Simulation summary

MgPd2P (Pnma) was studied in r²SCAN, where its formation energy relative to the convex hull equals 4 meV/atom, its cohesive energy of the solid equals 4.00 eV per atom, its total DOS at the Fermi energy equals 0.26 per eV per atom, its band-structure Sommerfeld coefficient γ_band equals 2.44 mJ/(mol K²) and its crystallographic density Dx equals 7.20 g/cm3.
Within PBEsol+DMFT, 2H-niobium(IV) selenide (NbSe2) (P6_3/mmc) (remark: doubtful: a label or description may not fit the structure that was computed) is found to have a Sommerfeld constant of 8.397 mJ/(mol K²). Experiment gives NbSe2 (P63/mmc) a Sommerfeld coefficient of 20.49 mJ/(mol K²).
Within PBEsol+DMFT, cubic W6NiGa (Pm-3) is found to have a Sommerfeld constant of 11.784 mJ/(mol K²).
orthorhombic LaYCo (Immm) was studied in PBEsol+DMFT, where its Sommerfeld constant equals 7.716 mJ/(mol K²).
Within r²SCAN+rVV10, monoclinic Hg4I (C2/m) is found to have a cohesive energy of the solid of 0.99 eV per atom, a total DOS at the Fermi energy of 0.22 per eV per atom, a band-structure Sommerfeld coefficient γ_band of 2.55 mJ/(mol K²), a crystallographic density Dx of 10.57 g/cm3 and a DFT+SOC formation energy of -0.083 eV per atom.
Within r²SCAN+rVV10, orthorhombic RbMnThS3 (Cmcm) is found to have a formation energy relative to the convex hull of 63 meV/atom, a cohesive energy of the solid of 5.01 eV per atom, a total DOS at the Fermi energy of 0.20 per eV per atom, a band-structure Sommerfeld coefficient γ_band of 2.82 mJ/(mol K²), a crystallographic density Dx of 4.90 g/cm3 and a DFT+SOC formation energy of -1.692 eV per atom.
tetragonal ordered GaP0.5As0.25Sb0.25 (P-42m) was studied in GGA-PBEsol, where its lowest zone-center optical phonon frequency (negative if imaginary) equals 69.95 cm⁻¹, its linear CTE α_avg (300 K) equals 5.524 10⁻⁶/K, its Grüneisen constant γ at 300 K equals 0.697, its CP(T = 300 K) equals 45.78 J/(mol K) and its S at 298.15 K equals 62.92 J/(mol K).
cubic LuRh3C (Pm-3m) was studied in r²SCAN, where its formation energy relative to the convex hull equals 27 meV/atom, its cohesive energy of the solid equals 6.24 eV per atom, its total DOS at the Fermi energy equals 0.08 per eV per atom, its band-structure Sommerfeld coefficient γ_band equals 0.95 mJ/(mol K²) and its crystallographic density Dx equals 11.78 g/cm3.
Within PBEsol+DMFT, Fe2LaO (Imma) is found to have a Sommerfeld constant of 60.68 mJ/(mol K²).
orthorhombic PdPt5Ga2 (Pbam) was studied in r²SCAN, where its formation energy relative to the convex hull equals 27 meV/atom, its cohesive energy of the solid equals 5.23 eV per atom, its total DOS at the Fermi energy equals 0.79 per eV per atom, its band-structure Sommerfeld coefficient γ_band equals 14.88 mJ/(mol K²), its crystallographic density Dx equals 17.04 g/cm3 and its DFT+SOC formation energy equals -0.436 eV per atom.
Within PBEsol+DMFT, tetragonal ScMo2In4 (I4/mmm) is found to have a Sommerfeld constant of 12.005 mJ/(mol K²).
Within r²SCAN, tetragonal Ca5Mg (P4/mmm) is found to have a formation energy relative to the convex hull of 11 meV/atom, a cohesive energy of the solid of 2.04 eV per atom, a total DOS at the Fermi energy of 1.06 per eV per atom, a band-structure Sommerfeld coefficient γ_band of 15.06 mJ/(mol K²) and a crystallographic density Dx of 1.58 g/cm3.
monoclinic Hf4Mo2C3As3 (C2/c) was studied in r²SCAN, where its formation energy relative to the convex hull equals 20 meV/atom, its cohesive energy of the solid equals 6.50 eV per atom, its total DOS at the Fermi energy equals 0.27 per eV per atom, its band-structure Sommerfeld coefficient γ_band equals 7.7 mJ/(mol K²), its crystallographic density Dx equals 10.88 g/cm3 and its DFT+SOC formation energy equals -0.822 eV per atom.
tetragonal HfZrCO (P4/mmm) was studied in GGA-PBEsol, where its S at 298.15 K equals 88.48 J/(mol K).
Sr6AgSi2 (Immm) was studied in r²SCAN, where its formation energy relative to the convex hull equals 89 meV/atom, its cohesive energy of the solid equals 2.84 eV per atom, its total DOS at the Fermi energy equals 0.36 per eV per atom, its band-structure Sommerfeld coefficient γ_band equals 7.56 mJ/(mol K²) and its crystallographic density Dx equals 3.52 g/cm3.
Within a learned potential, harmonic, at constant volume, without any electrons' part, on a structure that the potential relaxed and DFT didn't, monoclinic MgGeV2O8 (C2/m) is found to have a MLIP harmonic CV(298 K) of 210 J/(mol K).